rSCAN run on Pt2Co21B6 in Fm-3m (remark: doubtful) finished: unit cell volume = 1145 Å³, number of atoms in the cell = 116
DFT (PBE) run on CrMoO6 in #99 (remark: doubtful: it relaxed to a cell whose proportions differ from the given one's by over 8%) finished: cell volume (Z = 1) = 119.5 Å³
PET-OMAD-S (machine-learned potential) run on Ca2MgS3 in #164 finished: cell volume (6 atoms) = 123.5 Å³, volume per atom = 20.58 Å³
r2SCAN meta-GGA run on SrAuSi in I-4m2 finished: unit-cell volume = 292.2 Å³, number of formula units Z = 4